Computed values

| Compound | Symmetry | Method | Hole mass (along a) [m_e] | Hole mass (along c) [m_e] | Hole mass (along b) [m_e] |
|---|---|---|---|---|---|
| orthorhombic lanthanum gadolinium oxide | Pnma, no. 62 | DFT (r2SCAN) | 3.0 | 3.4 | 5.8 |